DFT results

CsMnCl4 in R-3 was studied in DFT-r2SCAN, where its cell volume V (hexagonal axes, Z = 9) equals 1623 Å³.

Within PBEsol+D3(BJ), Mg7ZnGe4 in P-43m is found to have a volume of the conventional unit cell (12 atoms) of 242.1 Å³.